Compound & Symmetry & Method & Remark & Result \\
\hline
Sr$_5$Ti$_2$O$_9$ & I4/mmm & r²SCAN & - & cell volume (Z = 2) 453.1 Å³; volume per atom 14.16 Å³ \\
Sr$_2$La$_2$Cu$_3$FeO$_{10}$ & Pbam & r2SCAN+U & - & cell volume (Z = 2) 449.6 Å³; volume per atom 12.49 Å³ \\
Rb2AgInCl6 double perovskite & Fm-3m & revPBE+D3(BJ) & - & cell volume 1144 Å³; number of formula units Z 4 \\
defect chalcopyrite CdAl2Se4 & I-4 & r²SCAN & - & cell volume (Z = 2) 364.8 Å³ \\
SrLa2Au3 & Cmmm & r²SCAN & - & cell volume (12 atoms) 324.8 Å³ \\
Mn2C & Pnnm & HISS & doubtful & cell volume 67.38 Å³; number of atoms in the cell 6 \\
Li$_4$SrSb$_2$ & R-3m & r²SCAN & - & cell volume (hexagonal axes, Z = 3) 490.6 Å³; volume per atom 23.36 Å³ \\
MgLaAgSi$_2$ & I-4m2 & r²SCAN & - & cell volume 204.2 Å³; number of formula units Z 2 \\
Ga$_4$Al$_2$P$_3$Sb$_2$As & Cm & PBE & - & cell volume (24 atoms) 578.4 Å³ \\
4H diamond (C) & P63/mmc & Tersoff (force field) & - & cell volume 45.33 Å³; number of atoms in the cell 8 \\
RuC2 & Immm & TM & - & cell volume 54.48 Å³; number of atoms in the cell 6 \\
BaTaO$_3$ & Pm-3m & rev-vdW-DF2 & - & cell volume (5 atoms) 68.84 Å³ \\
InAl$_2$BP$_4$ & P3m1 & GFN1-xTB (tight binding) & - & cell volume (8 atoms) 162.6 Å³ \\
PbY$_4$Ge$_3$O$_{14}$ & R-3m & r²SCAN & - & cell volume (hexagonal axes) 774.8 Å³; number of formula units Z 3 \\
CuSi$_2$O$_5$ & Imma & r²SCAN & - & cell volume (32 atoms) 622.1 Å³ \\
bismuth oxyfluoride (BiOF) & P3m1 & SevenNet-l3i5+D3(BJ) (machine-learned potential) & - & cell volume (3 atoms) 52.20 Å³ \\